formula & space group & method & remark & result \\
\hline
BaSrMnWO6 & F-43m, #216 & PBEsol+U & other calculations of this phase find no net moment & total spin moment 5.0 μB per formula unit \\
Na$_3$SrBi$_4$OSe$_7$ & #1 & r2SCAN+rVV10 & - & magnetic moment per formula unit 0.00 μB \\
BaCo2Si2O8 & P1 & PBE+U & another spin order may be lower & total magnetic moment 8.00 μB/formula unit \\
MnCo4Pt & P2/m & r2SCAN & another spin order may be lower & total magnetic moment 11.16 μB/formula unit \\
Cs$_3$Bi$_7$Se$_{12}$ & #8 & r2SCAN+rVV10 & - & net moment per formula unit 0.00 μB \\
Pb5V3O13 & P-1 & r2SCAN+U & - & net moment 0.00 μB/formula unit \\
BaGdB3C3F & Cmce & r2SCAN & the magnetic order is undecided & net magnetic moment 0.00 μB per formula unit \\
La$_4$Fe$_3$O$_{12}$ & #5 & r2SCAN+U & the magnetic order is undecided & magnetic moment per formula unit 2.00 μB \\